{"compound": "Zr3SiO8", "space_group": "C2/m", "method": "CHGNet 0.3.0 (machine-learned potential)", "volume of the unit cell (24 atoms) [Å³]": 283.3}
{"compound": "CaP2Ta", "space_group": "P6_3/mmc, no. 194", "method": "DFT-PBE", "volume of the unit cell [Å³]": 154.7, "number of atoms in the cell": 8}
{"compound": "Li5O8Ti3", "space_group": "F222, no. 22", "method": "r²SCAN+U", "volume of the unit cell (Z = 4) [Å³]": 569.6}
{"compound": "Am4As3P", "space_group": "Pm-3m, no. 221", "method": "DFT-PBEsol", "volume of the unit cell [Å³]": 192.0, "number of atoms in the cell": 8}